Compound, Space group, Theory, m* of holes parallel to the (001) plane [mₑ], "c-axis hole mass m_h,c [mₑ]"
tetragonal Mg2GeSe4, I-42m, r2SCAN+rVV10, 1.7, 3.0